Simulation summary

At the r2SCAN+rVV10 level, Cs3Tl2MgBr9 [P-3m1] shows a ⟨V_Bader⟩(Cs) of 41.0 Å3, a ⟨V_Bader⟩(Tl) of 22.6 Å3, a ⟨V_Bader⟩(Mg) of 6.0 Å3 and a ⟨V_Bader⟩(Br) of 39.4 Å3.